With r2SCAN+U, we obtain for tetragonal Tl2CuNiCl6 [I4/mmm] a largest atomic magnetic moment of 1.60 μ_B, a net magnetization of 0.00 T and an energetic preference for ferromagnetism over the lowest-lying alternative ordering of -3 meV per magnetic atom.
Calculations on hexagonal K3CuC4 [P63/mmc] with DFT-r2SCAN yield a mass density of 1.99 g/cm^3, a decomposition energy (negative if stable) of 238 meV/atom and a cohesion energy of 4.40 eV per atom.
Calculations on Na5GaSe4 [P21/m] with DFT-PBE yield a mass density of 3.17 g/cm^3, a decomposition energy (negative if stable) of -4 meV/atom and a cohesion energy of 2.86 eV per atom.
With r2SCAN+rVV10, we obtain for KNaMg2H3F3 [R-3m] a decomposition energy (negative if stable) of 38 meV/atom.